Calculated properties

Q: What does r2SCAN+rVV10 shifted to the HSE06 gap give for triclinic RePCl9 [P-1, No. 2]?
A: The onset of direct absorption at 1 per μm is 2.92 eV, the theoretical onset above band gap is 0.15 eV, the onset of direct absorption at 10 per μm is 4.36 eV, the direct absorption at 589 nm is 0.00 per μm and the efficiency of an ideal solar cell 0.5 μm thick by direct absorption is 5.1 %.

Task: estimate the r2SCAN+rVV10 shifted to the HSE06 gap result for monoclinic C4H2N2NiO5S [P21, No. 4].
Answer: onset of direct absorption at 1 per μm 3.89 eV, theoretical onset above band gap 0.02 eV, onset of direct absorption at 10 per μm 4.18 eV, direct absorption at 589 nm 0.00 per μm and efficiency of an ideal solar cell 0.5 μm thick by direct absorption 0.1 %